Simulation summary

According to rev-vdW-DF2, Heusler Co2FeGe (space group Fm-3m) has a magnetic moment of 5.50 μB per formula unit.
According to r2SCANh, Ba2TeO5 (space group C2/c, no. 15) has a magnetic moment per formula unit of 0.00 μB.
According to HSE06+D3(BJ), V2TiReS8 (space group Pmm2, no. 25) (remark: another spin order may be lower) has a total magnetic moment per formula unit of 1.13 μB.
According to DFT (PBEsol), Ag2CoAl (space group Fm-3m) (remark: another spin order may be lower) has a total magnetization per formula unit of 1.37 Bohr magnetons.
According to DFT (PBEsol), MnFe2PtNi4 (space group Amm2, no. 38) (remark: another spin order may be lower) has a total magnetization per formula unit of 11.37 Bohr magnetons.
At the r2SCAN meta-GGA level, Y2CoGe2 (space group C2/m, no. 12) shows a magnetic moment per formula unit of 0.48 μB.
At the r2SCANh level, Ra2AcNbO6 (space group C2/m, no. 12) shows a net moment of 0.00 μB/formula unit.
At the BLYP level, LaCo2GeP (space group I4mm, no. 107) shows a net moment per formula unit of 1.47 μB.
At the r2SCAN meta-GGA level, Cs2Ag2F13 (space group P-1, no. 2) shows a magnetic moment of 1.00 μB/formula unit.
At the r2SCAN+rVV10 level, OsS2I12 (space group C2/m, no. 12) (remark: another spin order may be lower) shows a total spin moment of 2.00 μB/formula unit.
According to optB86b-vdW, antimony telluride (space group P-3m1, no. 164) has a magnetic moment of 0.00 μB per formula unit.
According to r2SCAN+rVV10, Sr2Au2Sn (space group P4/mbm, no. 127) has a total magnetic moment per formula unit of 0.00 μB.
At the r2SCAN+rVV10 level, Y4TiSb5 (space group Pmma, no. 51) shows a net moment per formula unit of 1.26 μB.
According to r2SCAN meta-GGA, Y3Pt (space group Pnma, no. 62) has a magnetic moment of 0.59 μB/formula unit.
At the r2SCAN meta-GGA level, Ba2LuBiO6 (space group C2/m, no. 12) shows a magnetic moment per formula unit of 0.00 μB.
According to DFT (PBEsol), NbMo2ReS8 (space group P-6m2, no. 187) has a net magnetic moment of 0.00 μB/formula unit.
According to r2SCAN meta-GGA, Y6MgNi2 (space group Immm, no. 71) has a magnetic moment per formula unit of 0.00 μB.
According to r2SCAN+rVV10, Cs8AuTl6In5 (space group P63/m, no. 176) has a total spin moment of 0.00 μB/formula unit.
According to r2SCAN+rVV10, YCoGaTe5 (space group P-1, no. 2) has a net moment per formula unit of 0.00 μB.
According to r2SCAN meta-GGA, NaTi2CO2 (space group P-3m1, no. 164) has a net magnetic moment of 0.00 μB per formula unit.
According to r2SCAN meta-GGA, Na2MnF4 (space group P1, no. 1) (remark: the magnetic order is undecided) has a net magnetic moment of 1.67 μB per formula unit.
At the r2SCAN meta-GGA level, La3Ni2B2N3 (space group I4/mmm, no. 139) shows a net moment per formula unit of 0.00 μB.
According to r2SCAN meta-GGA, Mn3Fe9C4 (space group P1, no. 1) has a magnetic moment per formula unit of 29.50 μB.
At the r2SCAN+U level, Mn7SbO8(AsO4) (space group Imma) (remark: the magnetic order is undecided) shows a net magnetic moment of 5.00 μB/formula unit.